Q: What does r2SCAN with HSE06 band edges give for a Pb₃La/Al₂O₃ stack (remark: a learned potential made the glass; doubtful)?
A: The hole barrier is 4.648 eV.

Task: estimate the r2SCAN+rVV10 with HSE06 band edges result for monolayer BiOI on Sc(0001) (remark: this method failed a lab check: a barrier's change between two contacts, against spectra).
Answer: hole barrier 2.801 eV

Q: What does r2SCAN with HSE06 band edges give for a crystalline ReW/HfO₂ stack, interfacial oxygen 4.5 nm⁻² (remark: a learned potential made the glass; doubtful)?
A: The hole barrier is 3.276 eV.

Task: estimate the r2SCAN with HSE06 band edges result for crystalline NbWC2 on amorphous HfO2 with 7 O/nm² between them (remark: a learned potential made the glass; doubtful).
Answer: hole barrier 3.38 eV

Task: estimate the r2SCAN with HSE06 band edges result for a largely disordered Pb₃Be/ZrO₂ stack, interfacial oxygen 7 nm⁻² (remark: a learned potential made the glass; doubtful).
Answer: hole barrier 3.386 eV

Q: What does r2SCAN with HSE06 band edges give for CdZnTe₂(110) with a TaSi₂ overlayer (remark: this method failed a lab check: a barrier's change between two contacts on one III–V crystal; this method failed a lab check: a barrier's change between two nitrides or other such compounds on Si or Ge)?
A: The hole barrier is 1.11 eV.

Q: What does r2SCAN with HSE06 band edges give for a W₃Ca/ZrO₂ stack (remark: a learned potential made the glass; doubtful)?
A: The hole barrier is 4.36 eV.

Q: What does r2SCAN with HSE06 band edges give for largely disordered NbTl on amorphous ZrO2 with 2 O/nm² between them (remark: a learned potential made the glass; doubtful)?
A: The hole barrier is 3.952 eV.

Q: What does r2SCAN with HSE06 band edges give for a Ru₃W/Al₂O₃ stack (remark: a learned potential made the glass; doubtful)?
A: The hole barrier is 3.899 eV.

Q: What does r2SCAN with HSE06 band edges give for a BiHf/ZrO₂ stack (remark: a learned potential made the glass; doubtful)?
A: The hole barrier is 4.25 eV.

Task: estimate the r2SCAN with HSE06 band edges result for a crystalline W₃HfC₄/ZrO₂ stack, interfacial oxygen 7 nm⁻² (remark: a learned potential made the glass; doubtful).
Answer: hole barrier 3.84 eV

Task: estimate the r2SCAN with HSE06 band edges result for a crystalline TaC/HfO₂ stack (remark: a learned potential made the glass; doubtful).
Answer: hole barrier 4.036 eV

Task: estimate the r2SCAN with HSE06 band edges result for a crystalline Cr₃Ag/ZrO₂ stack (remark: a learned potential made the glass; doubtful).
Answer: hole barrier 3.933 eV

Task: estimate the r2SCAN with HSE06 band edges result for a largely disordered Ti₃Cd/ZrO₂ stack, interfacial oxygen 4.5 nm⁻² (remark: a learned potential made the glass; doubtful).
Answer: hole barrier 4.239 eV

Q: What does r2SCAN with hybrid band edges give for LaYO₃/4H-SiC (remark: a learned potential made the glass)?
A: The hole barrier is 2.29 eV.

Task: estimate the r2SCAN with hybrid band edges result for Ti₀.₈Lu₀.₂O₁.₉/GaN (remark: a learned potential made the glass).
Answer: hole barrier 0.757 eV